CdGaAlSTe<sub>2</sub>Se in P1; TM; cell volume (7 atoms) 193.9 Å³
zinc-blende GaN; LAK; cell volume (8 atoms) 94.51 Å³
Cu<sub>2</sub>CdAlTe<sub>4</sub> in Fmm2; DFT (PBEsol); cell volume 894.1 Å³; number of atoms in the cell 32
Sr in Fm-3m; r2SCAN meta-GGA; cell volume 227.3 Å³; number of atoms in the cell 4; volume per atom 56.82 Å³
HgSiSb2 in I-42d; r2SCAN meta-GGA; cell volume 485.1 Å³; number of formula units Z 4; volume per atom 30.32 Å³
EuOF in P4/nmm; r2SCAN meta-GGA; cell volume 85.26 Å³; number of atoms in the cell 6
CoO(OH) in Pmn2<sub>1</sub>; r2SCAN+U; cell volume 54.80 Å³; number of atoms in the cell 8; volume per atom 6.850 Å³
CoAgAl2 in P4/mmm; r2SCAN+rVV10; cell volume 54.67 Å³; number of formula units Z 1; volume per atom 13.67 Å³
SnPb2CGe2 in I-4m2; DFT-LDA; cell volume 308.1 Å³; number of formula units Z 2
Ba6PtZn in P-31c; r2SCAN meta-GGA; cell volume (16 atoms) 849.9 Å³; volume per atom 53.12 Å³
Y4Ag3AuTe2 in Imm2; r2SCAN meta-GGA; cell volume 532.6 Å³; number of formula units Z 2
Ba2ScBiO6 in R-3; MACE-MPA-0 (machine-learned potential); cell volume (hexagonal axes, Z = 3) 458.8 Å³
Cs<sub>16</sub>Cd<sub>8</sub>OTe<sub>15</sub> in Pmn2<sub>1</sub>; r2SCAN+rVV10; cell volume 3458 Å³; number of formula units Z 2; volume per atom 43.23 Å³
Co<sub>3</sub>IrGa<sub>4</sub> in Im-3m; DFT (PBEsol); cell volume (Z = 2) 194.9 Å³; volume per atom 12.18 Å³
Al7N5As2 in R3m; r2SCAN meta-GGA; cell volume (hexagonal axes, Z = 3) 552.3 Å³
TiNb<sub>2</sub>Si<sub>2</sub>C<sub>5</sub> in P3m1; PET-OMat-S (machine-learned potential); cell volume (Z = 1) 126.4 Å³